First-principles data

With r2SCAN+rVV10, we obtain for triclinic C14H17ClN2O3 [P-1, #2] a field gradient Vzz (Cl) of 35.4 ×10²¹ V/m², a field gradient's asymmetry (Cl) of 0.02, a quadrupole coupling size (Cl) of 70.0 MHz and a highest NQR line (Cl) of 35.0 MHz.
Calculations on La4AuGaO [Cmcm] with r²SCAN yield a field gradient Vzz (Ga) of -0.30 ×10²¹ V/m², a field gradient's asymmetry (Ga) of 0.53, a quadrupole coupling size (Ga) of 1.26 MHz, a highest NQR line (Ga) of 0.659 MHz, a field gradient Vzz (O) of 3.57 ×10²¹ V/m² and a field gradient's asymmetry (O) of 0.01.
With r2SCAN+U+rVV10, we obtain for monoclinic Br4IMn [C2/c, #15] a field gradient Vzz (Mn) of 0.90 ×10²¹ V/m², a field gradient's asymmetry (Mn) of 0.83, a quadrupole coupling size (Mn) of 7.14 MHz, a highest NQR line (Mn) of 1.94 MHz, a field gradient Vzz (I) of 144 ×10²¹ V/m² and a field gradient's asymmetry (I) of 0.05.
With r2SCAN+U, we obtain for CdCo4O8 [C2/m] a field gradient Vzz (Cd) of -8.27 ×10²¹ V/m² and a field gradient's asymmetry (Cd) of 0.52.
With r²SCAN, we obtain for tetragonal H2KS2Tl [I4/m, #87] a field gradient Vzz (K) of -0.65 ×10²¹ V/m², a field gradient's asymmetry (K) of 0.00, a quadrupole coupling size (K) of 0.946 MHz, a highest NQR line (K) of 0.473 MHz, a field gradient Vzz (Tl) of -1.36 ×10²¹ V/m² and a field gradient's asymmetry (Tl) of 0.00.
With r²SCAN, we obtain for Ni3Rh4Si [I4/mmm] a field gradient Vzz (Rh) of -0.69 ×10²¹ V/m², a field gradient's asymmetry (Rh) of 0.43, a field gradient Vzz (Si) of -0.10 ×10²¹ V/m² and a field gradient's asymmetry (Si) of 0.00.
Calculations on orthorhombic BaPt2Si2 [Fddd, #70] with r²SCAN yield a field gradient Vzz (Ba) of 4.16 ×10²¹ V/m², a field gradient's asymmetry (Ba) of 0.60, a quadrupole coupling size (Ba) of 23.7 MHz, a highest NQR line (Ba) of 12.6 MHz, a field gradient Vzz (Si) of 3.50 ×10²¹ V/m² and a field gradient's asymmetry (Si) of 0.48.
Calculations on LiAcSiO4 [Pnma] with r²SCAN yield a field gradient Vzz (Si) of -1.12 ×10²¹ V/m² and a field gradient's asymmetry (Si) of 0.96.
With r²SCAN, we obtain for La2Rh9B6 [P6/mmm] a field gradient Vzz (La) of 19.9 ×10²¹ V/m², a field gradient's asymmetry (La) of 0.00, a quadrupole coupling size (La) of 98.9 MHz and a highest NQR line (La) of 21.2 MHz.
Calculations on orthorhombic AlMg2Sc [Cmcm, #63] with r²SCAN yield a field gradient Vzz (Sc) of -1.29 ×10²¹ V/m², a field gradient's asymmetry (Sc) of 0.47, a quadrupole coupling size (Sc) of 6.85 MHz, a highest NQR line (Sc) of 1.44 MHz, a field gradient Vzz (Mg) of 0.81 ×10²¹ V/m² and a field gradient's asymmetry (Mg) of 0.48.
Calculations on trigonal Ge2LaNi2Sc [P-3m1, #164] with r²SCAN yield a field gradient Vzz (Ge) of 7.55 ×10²¹ V/m², a field gradient's asymmetry (Ge) of 0.00, a quadrupole coupling size (Ge) of 35.8 MHz and a highest NQR line (Ge) of 5.97 MHz.
With r²SCAN, we obtain for orthorhombic F4ORb2Se [Cmcm, #63] a field gradient Vzz (F) of 11.6 ×10²¹ V/m² and a field gradient's asymmetry (F) of 0.19.